| compound | symmetry | theory | remark | result |
|---|---|---|---|---|
| BeAl₂S₄ | I-4 | DFT-HSE06 | - | unit-cell volume (Z = 2) 267.7 Å³ |
| Cs2PdF3Cl | Amm2 | DFT-PBEsol | - | unit cell volume (14 atoms) 359.0 Å³ |
| MgGa5 | P-62m | DFT-PBEsol | - | unit cell volume (Z = 1) 108.6 Å³ |
| cubic BaSnO3 | Pm-3m | PET-OMat-S (machine-learned potential) | - | cell volume 73.51 Å³; number of atoms in the cell 5 |
| Y₂Li₂In | P4/mbm | PET-OMat-S (machine-learned potential) | - | unit cell volume (10 atoms) 237.3 Å³ |
| SrCaBiSbO₆ | P222 | DFT-r2SCAN | - | unit cell volume 576.0 Å³; number of formula units Z 4; volume per atom 14.40 Å³ |
| Mn₄C | Pm-3m | DFT-r2SCAN | - | unit cell volume (5 atoms) 63.90 Å³; volume per atom 12.78 Å³ |
| PbPtO2 | Imma | DFT-HSE06 | - | unit cell volume (16 atoms) 246.2 Å³ |
| Ca₆SnO₈ | Fm-3m | DFT-PBEsol | - | unit cell volume (Z = 4) 851.4 Å³ |
| PbBi₂₅MnThTe₇Se₁₁S₃ | P1 | r2SCAN+rVV10 | - | unit cell volume 1557 Å³; number of atoms in the cell 49 |
| Pt₂PdGe₄ | R-3m | DFT-PBEsol | - | volume of the unit cell (hexagonal axes) 365.1 Å³; number of formula units Z 3 |
| Al₂TeSe₂ | R-3m | r2SCAN+rVV10 | - | cell volume V (hexagonal axes, Z = 3) 350.1 Å³ |
| Sb2Se2Te | R-3m | PBE+D3(BJ) | - | volume of the conventional unit cell (hexagonal axes) 415.9 Å³; number of atoms in the cell 15 |
| Ba₃ZrTi₂O₉ | Amm2 | rigid-ion Morse (force field) | - | cell volume V 404.0 Å³; number of formula units Z 2; volume per atom 13.47 Å³ |
| Mg₂VO₃ | C2/m | DFT-r2SCAN | - | cell volume V 227.5 Å³; number of atoms in the cell 24; volume per atom 9.480 Å³ |
| TaRhNiAu | I-4m2 | r2SCAN+rVV10 | - | conventional cell volume (8 atoms) 115.4 Å³ |
| MgBe₄CdTe₆ | P3 | DFT-PBEsol | - | volume of the conventional unit cell 307.1 Å³; number of formula units Z 1 |
| BaSr₃ | Fm-3m | DFT-PBE | - | cell volume 846.9 Å³; number of atoms in the cell 16 |
| CaAuP | P63/mmc | DFT (LDA) | - | unit-cell volume (6 atoms) 118.8 Å³ |
| K₂DyBiSe₄ | P2/m | r2SCAN+rVV10 | - | volume of the conventional unit cell (Z = 1) 233.5 Å³ |
| Sr2PbO4-type Cd₂SnO₄ | - | DFT-HSE06 | - | conventional cell volume (Z = 2) 177.2 Å³ |
| CsKUS₃ | C2/c | r2SCAN+rVV10 | - | conventional cell volume 804.7 Å³; number of atoms in the cell 24; volume per atom 33.53 Å³ |
| zinc-blende CdTe | - | Stillinger-Weber (force field) | - | cell volume V 275.4 Å³; number of formula units Z 4 |
| Cu₆ZnSn | I4₁/amd | DFT-r2SCAN | - | volume of the unit cell (Z = 4) 414.7 Å³ |
| Sc₂Se₃ | Pnma | vdW-DF3-opt2 | - | unit cell volume (Z = 4) 416.2 Å³ |
| AuPb₄ | Ccce | DFT-r2SCAN | - | cell volume (20 atoms) 583.0 Å³ |
| NiIn₂Sb₃ | Amm2 | r2SCAN+rVV10 | - | volume of the unit cell (Z = 24) 4116 Å³ |
| K₂IF | P4/mmm | PBE+D3(BJ) | - | conventional cell volume 138.4 Å³; number of formula units Z 1 |
| Cs2KLaF6 | Fm-3m | DFT-r2SCAN | - | volume of the unit cell (40 atoms) 911.0 Å³; volume per atom 22.78 Å³ |
| YMgIr | P-62m | DFT-r2SCAN | - | conventional cell volume 184.0 Å³; number of formula units Z 3 |
| CdMnS2 | R3m | DFT (LDA) | not the ground state | conventional cell volume (hexagonal axes, 12 atoms) 267.2 Å³ |
| YSc3Ga3N7 | R3m | PET-OMAD-S (machine-learned potential) | - | cell volume V (hexagonal axes) 455.0 Å³; number of atoms in the cell 42 |